{"compound": "HfFeSr2O6", "space_group": "Fm-3m, No. 225", "method": "r2SCAN+U", "energy above hull [meV/atom]": 54, "states at Fermi level [per eV per atom]": 0.13, "unenhanced Sommerfeld coefficient [mJ/(mol K²)]": 3.0, "density [g/cm³]": 6.65, "formation energy with spin-orbit coupling [eV/atom]": -2.934}
{"compound": "CuFeSb4", "space_group": "P2/m, No. 10", "method": "r2SCAN meta-GGA", "energy above hull [meV/atom]": 91, "cohesive energy [eV/atom]": 3.03, "states at Fermi level [per eV per atom]": 0.43, "unenhanced Sommerfeld coefficient [mJ/(mol K²)]": 6.06, "density [g/cm³]": 7.55, "formation energy with spin-orbit coupling [eV/atom]": 0.092}
{"compound": "GaRh2Y", "space_group": "Fm-3m, No. 225", "method": "r2SCAN meta-GGA", "energy above hull [meV/atom]": 59, "cohesive energy [eV/atom]": 5.29, "states at Fermi level [per eV per atom]": 0.16, "unenhanced Sommerfeld coefficient [mJ/(mol K²)]": 1.48, "density [g/cm³]": 9.19}
{"compound": "GaIn3Pd6", "space_group": "P21/m, No. 11", "method": "r2SCAN meta-GGA", "energy above hull [meV/atom]": 50, "cohesive energy [eV/atom]": 4.02, "states at Fermi level [per eV per atom]": 0.36, "unenhanced Sommerfeld coefficient [mJ/(mol K²)]": 8.5, "density [g/cm³]": 10.69}
{"compound": "Al6AuDy2Si4", "space_group": "R-3m, No. 166", "method": "r2SCAN meta-GGA", "remark": "4f levels left out", "energy above hull [meV/atom]": 0.0, "states at Fermi level [per eV per atom]": 0.21, "unenhanced Sommerfeld coefficient [mJ/(mol K²)]": 6.5, "density [g/cm³]": 5.21, "formation energy with spin-orbit coupling [eV/atom]": -0.441}
{"compound": "MoPt2Cu", "space_group": "P4/mmm", "method": "r2SCAN meta-GGA", "energy above hull [meV/atom]": 0.0, "cohesive energy [eV/atom]": 5.53, "states at Fermi level [per eV per atom]": 0.52, "unenhanced Sommerfeld coefficient [mJ/(mol K²)]": 4.96, "density [g/cm³]": 15.98, "formation energy with spin-orbit coupling [eV/atom]": -0.297}
{"compound": "InAu6Sr2", "space_group": "P-3m1, No. 164", "method": "r2SCAN meta-GGA", "energy above hull [meV/atom]": 21, "cohesive energy [eV/atom]": 3.55, "states at Fermi level [per eV per atom]": 0.32, "unenhanced Sommerfeld coefficient [mJ/(mol K²)]": 6.75, "density [g/cm³]": 11.9, "formation energy with spin-orbit coupling [eV/atom]": -0.589}
{"compound": "Zn4Ni4Sc3", "space_group": "Immm, No. 71", "method": "r2SCAN meta-GGA", "energy above hull [meV/atom]": 91, "cohesive energy [eV/atom]": 3.68, "states at Fermi level [per eV per atom]": 0.50, "unenhanced Sommerfeld coefficient [mJ/(mol K²)]": 12.9, "density [g/cm³]": 6.32}
{"compound": "Sr6Ge2ON", "space_group": "Fm-3m, No. 225", "method": "r2SCAN+rVV10", "energy above hull [meV/atom]": 6, "cohesive energy [eV/atom]": 3.93, "states at Fermi level [per eV per atom]": 0.53, "unenhanced Sommerfeld coefficient [mJ/(mol K²)]": 12.6, "density [g/cm³]": 4.47}
{"compound": "Sn12Pt4Y", "space_group": "Im-3, No. 204", "method": "r2SCAN meta-GGA", "energy above hull [meV/atom]": 65, "cohesive energy [eV/atom]": 4.26, "states at Fermi level [per eV per atom]": 0.47, "unenhanced Sommerfeld coefficient [mJ/(mol K²)]": 19.0, "density [g/cm³]": 9.06, "formation energy with spin-orbit coupling [eV/atom]": -0.366}
{"compound": "Sb2Se", "space_group": "P21/m, No. 11", "method": "r2SCAN+rVV10", "energy above hull [meV/atom]": 75, "cohesive energy [eV/atom]": 2.85, "states at Fermi level [per eV per atom]": 0.04, "unenhanced Sommerfeld coefficient [mJ/(mol K²)]": 0.30, "density [g/cm³]": 6.10, "formation energy with spin-orbit coupling [eV/atom]": -0.082}
{"compound": "La5Sb2Te2", "space_group": "Cmce", "method": "r2SCAN+rVV10", "energy above hull [meV/atom]": 80, "cohesive energy [eV/atom]": 4.99, "states at Fermi level [per eV per atom]": 0.69, "unenhanced Sommerfeld coefficient [mJ/(mol K²)]": 14.67, "density [g/cm³]": 6.75, "formation energy with spin-orbit coupling [eV/atom]": -1.461}